Simulation summary

LiAl$_{3}$P$_{2}$Se$_{2}$ in No. 115 was studied in r2SCAN meta-GGA, where its V/N equals 21.7 Å³/atom.